Calculations on Ni₃Cr₃CaSr₂P₆ (space group F222) with DFT-r2SCAN yield a volume of the conventional unit cell (Z = 4) of 1011 Å³.

Calculations on Cr4RhPt (space group F-43m) with DFT-PBEsol yield a unit-cell volume of 291.2 Å³ and a number of formula units Z of 4.